First-principles data

Formula	Symmetry	System	Method	Remark	Result
trigonal Ca₃SeS₂	No. 164	F_{Se} defect, in the growth that favours it most	r2SCAN with HSE06 band edges	-	formation energy with Fermi level at valence band top (charge +1) -1.95 eV; formation energy with Fermi level at valence band top (charge 0) 1.12 eV
monoclinic indium nitrate	No. 9	Mg_{In} defect, in equilibrium with the phases into which the crystal would decompose	r2SCAN with HSE06 band edges	further charges may be stable	formation energy with Fermi level at valence band top (charge 0) 1.60 eV; formation energy with Fermi level at valence band top (charge -1) 3.06 eV
lanthanum borogermanate stillwellite	No. 144	Ge_{B} defect, in the growth that favours it most	r2SCAN with HSE06 band edges	further charges may be stable	formation energy with Fermi level at valence band top (charge 0) 2.25 eV; formation energy with Fermi level at valence band top (charge -1) 5.47 eV
tetragonal ordered In₀.₅Al₀.₅P	No. 115	C_{P} defect, in the growth that favours it most	r2SCAN with HSE06 band edges	-	formation energy with Fermi level at valence band top (charge 0) 2.80 eV; formation energy with Fermi level at valence band top (charge -1) 2.86 eV
SrMg2N2	P-3m1	interstitial N, in the growth that favours it most	r2SCAN with HSE06 band edges	-	formation energy with Fermi level at valence band top (charge 0) 3.04 eV; formation energy with Fermi level at valence band top (charge -1) 4.86 eV
3C-silicon carbide	No. 216	Mo_{Si} defect, in the growth that favours it most	r2SCAN with HSE06 band edges	-	formation energy with Fermi level at valence band top (charge +2) 1.28 eV; formation energy with Fermi level at valence band top (charge +1) 2.18 eV; formation energy with Fermi level at valence band top (charge 0) 3.63 eV; formation energy with Fermi level at valence band top (charge -1) 6.52 eV
monoclinic lutetium bismuth oxide (LuBiO₃)	No. 15	Oᵢ defect, in the growth that favours it most	r2SCAN with HSE06 band edges	-	formation energy with Fermi level at valence band top (charge +2) -0.13 eV; formation energy with Fermi level at valence band top (charge +1) 0.90 eV; formation energy with Fermi level at valence band top (charge 0) 1.52 eV; formation energy with Fermi level at valence band top (charge -1) 3.54 eV; formation energy with Fermi level at valence band top (charge -2) 5.02 eV
rhombohedral YZnPO	No. 166	Y_{Zn} defect, in the growth that favours it most	r2SCAN with HSE06 band edges	-	formation energy with Fermi level at valence band top (charge +1) 1.76 eV; formation energy with Fermi level at valence band top (charge -1) 5.02 eV; formation energy with Fermi level at valence band top (charge -2) 7.03 eV; formation energy with Fermi level at valence band top (charge -3) 9.10 eV